{"formula": "AlSi", "sg": "Pmma", "xc": "r2SCAN", "cell volume [Å³]": 726.0, "number of atoms in the cell": 40}
{"formula": "Ga2NP", "sg": "P3m1", "xc": "optB88-vdW", "cell volume [Å³]": 64.22, "number of formula units Z": 1}
{"formula": "DyNi2Pb intermetallic", "sg": "Fm-3m, No. 225", "xc": "TM", "cell volume (16 atoms) [Å³]": 270.5}
{"formula": "cuprite cuprous oxide", "xc": "PET-OMAD-S+D3(BJ) (machine-learned potential)", "unit cell volume [Å³]": 73.35, "number of formula units Z": 2}